Computed values

Task: estimate the r2SCAN result for AlMn2NaO6 (R3).
Answer: magnetic moment 0.00 μB per formula unit

Task: estimate the r2SCAN+rVV10 result for GaGeMn6 (P-6m2).
Answer: magnetic moment per formula unit 20.40 μB

Task: estimate the r2SCAN result for scheelite O4PY.
Answer: net magnetic moment 0.00 μB per formula unit

Task: estimate the r2SCAN+rVV10 result for AuCl6Cs2I (C2/m).
Answer: total spin moment 0.00 μB/formula unit

Q: What does HSE06+D3 give for CsF5O16W6 (P1)?
A: The net magnetic moment is 0.00 μB per formula unit.

Q: What does WC give for CoFeNiPt (P4/mmm) (remark: another spin order may be lower)?
A: The net moment per formula unit is 5.51 μB.

Q: What does r2SCAN+rVV10 give for orthorhombic Cl2Pb?
A: The net moment per formula unit is 0.00 μB.

Task: estimate the r2SCAN result for Al2Os (Immm).
Answer: net magnetic moment 0.33 μB per formula unit